## ordered ZnS0.8Te0.2 in P3m1, trigonal, -2% uniaxial deformation along [1-100]
DFT-HSE06 results
softest optical mode frequency at q = 0 (negative if unstable): 23.05 1/cm

## Mo2 Te8 Ti1 W1 in Pmm2, orthorhombic, external pressure of 2 GPa
r²SCAN+rVV10 results
softest optical mode frequency at q = 0 (negative if unstable): 29.45 1/cm

## Al1 B2 Rh2 in I4/mmm, tetragonal
MACE-MPA-0 (machine-learned potential) results
softest optical mode frequency at q = 0 (negative if unstable): 117.8 1/cm

## ordered In0.75Al0.25P in R3m, rhombohedral, sheared by +0.75% between the [11-20] and [0001] axes
DFT-r2SCAN results
softest optical mode frequency at q = 0 (negative if unstable): 47.01 1/cm

## Hg4 S3 Se3 Zn2 in P3m1, trigonal
DFT-PBEsol results
softest optical mode frequency at q = 0 (negative if unstable): 17.59 1/cm

## Bi1 Hf2 N1 in P63/mmc, hexagonal
PET-OMat-S (machine-learned potential) results
remark: doubtful: it relaxed to a cell whose proportions differ from the given one's by over 8%
softest optical mode frequency at q = 0 (negative if unstable): 30.37 1/cm

## Cu1 Pt2 W1 in P4/mmm, tetragonal, +1.5% equibiaxial strain in (100)
DFT-r2SCAN results
softest optical mode frequency at q = 0 (negative if unstable): 93.02 1/cm

## ordered In0.25Ga0.25Al0.5Sb0.5As0.5 in Cm, monoclinic, +3.6% [010] uniaxial strain, lateral dimensions fixed
PET-MAD-S 1.6 (machine-learned potential) results
softest optical mode frequency at q = 0 (negative if unstable): 45.21 1/cm

## Cu1 Hf1 Ir1 in Cmcm, orthorhombic
PET-MAD-S 1.6 (machine-learned potential) results
softest optical mode frequency at q = 0 (negative if unstable): 91.84 1/cm

## Cd1 Mg1 Se3 Zn1 in R3m, rhombohedral
DFT-HSE06 results
softest optical mode frequency at q = 0 (negative if unstable): 37.86 1/cm

## Mn3 Nb2 Ti1 in P4/mmm, tetragonal, -0.5% uniaxial deformation along [100]
DFT-r2SCAN results
softest optical mode frequency at q = 0 (negative if unstable): 102.7 1/cm

## Co3Zn in P4/mmm
MACE-MPA-0 (machine-learned potential) results
softest optical mode frequency at q = 0 (negative if unstable): 136.3 1/cm